First-principles data

- AlB2As3 (P3m1, #156): PBEsol unit cell volume (Z = 1) 98.56 Å³
- Co2Cu2Al (R-3m, #166): MACE-MPA-0 (machine-learned potential) unit cell volume (hexagonal axes) 176.8 Å³, number of atoms in the cell 15
- zinc-blende BP: PBEsol unit cell volume (Z = 4) 92.38 Å³, volume per atom 11.55 Å³
- NaRhS2 (R-3m, #166): PBE unit cell volume (hexagonal axes, Z = 3) 216.4 Å³, volume per atom 18.03 Å³